Calculated properties

Compound, Space group, System, Theory, Remark, Result, experimental value
YSbBr6, "C2, No. 5", Sb-121 Mossbauer data, r2SCAN+rVV10, -, Sb Mössbauer shift δ (w.r.t. InSb) -9.75 mm/s; antimony nuclear quadrupole coupling e²Qq 0.17 mm/s; EFG tensor eigenvalue Vzz for Sb -0.38 ×10²¹ V/m²; EFG asymmetry (Sb) 0.35, -
Mg4PdAl, "I422, No. 97", -, r2SCAN, "metallic, and in good metals electrons carry most of the heat", Wiedemann–Franz electronic thermal conductivity at 300 K 88 W/(m·K); bulk/shear modulus ratio 3.57; vl 5.13 km/s; shear sound velocity 2.32 km/s; vm 2.61 km/s; Debye temperature 289 K; minimum lattice contribution to the thermal conductivity 0.75 W/(m·K), -
Cs2MnTaS4, "Fddd, No. 70", -, HSE06, -, calculated minimum direct band gap 0.92 eV, -
La5Cu2Al, "I4/mcm, No. 140", -, r2SCAN, -, La 5d PDOS at EF (states/eV/La atom) 1.18; La 4f PDOS at EF (states/eV/La atom) 0.13; Cu 3d PDOS at EF (states/eV/Cu atom) 0.13; Al 3p PDOS at EF (states/eV/Al atom) 0.66, -
MoRuRhIr, "Pmmm, No. 47", -, r2SCAN, -, number of 5d electrons per iridium atom in filled states 7.8; centroid of the occupied Ir 5d PDOS (EF = 0) -3.73 eV, -
CsPrZnTe3, "Cmcm, No. 63", temperature: 300 K, r2SCAN+rVV10, -, median MFP of heat-carrying phonons 12 nm; median heat-carrier speed 1.3 km/s; median lifetime of heat-carrying phonons 9.3 ps, -
CaLa2Ga3, "P4/mmm, No. 123", -, r2SCAN, -, interband imaginary permittivity ε″ at 3 eV 9.8; interband imaginary permittivity ε″ at 5 eV 4.1, -
ZrCo4Zn8, "I4/mmm, No. 139", -, r2SCAN, -, EFG tensor eigenvalue Vzz for Zr 8.19 ×10²¹ V/m²; EFG asymmetry (Zr) 0.00; absolute value of the nuclear quadrupole coupling constant of zirconium 34.9 MHz; highest NQR transition frequency for Zr 10.5 MHz; EFG tensor eigenvalue Vzz for Co 1.89 ×10²¹ V/m²; EFG asymmetry (Co) 0.43, -
ScMg2Rh, "I4/mmm, No. 139", "(103) surface plane, top layer Sc, then Rh and, on the other side, top layer Sc, then Mg and Rh", r2SCAN, -, mean specific surface energy 1.36 J m⁻²; mean direction-averaged surface stress (tensile positive) 0.2 N/m, -
Ca2Sb2O7 (calcium pyroantimonate), "P3121, No. 152", -, r2SCAN, -, calculated electronic band gap 2.53 eV, "Ca2Sb2O7 (weberite, Imma): band gap = 3.9 eV"
cubic scandium oxide, "Ia-3, No. 206", F_O-V_Sc associate, HSE06, the host may rearrange around F_O–v_Sc(+1), metastable (+/0) CTL above the VBM 1.81 eV; metastable (+/0) CTL below the CBM 3.88 eV, -
Zn3In2F8, "C2/m, No. 12", -, r2SCAN+rVV10, -, CB effective mass mn* within the layers 0.74 m_0; n-type DOS effective mass 1.6 m_0; effective density of states in the conduction band at 300 K 5.1e+19 cm^-3; splitting between the lowest and second-lowest conduction bands 0.06 eV; effective mass (holes) 1.7 m_0; in-plane hole mass 1.5 m_0, -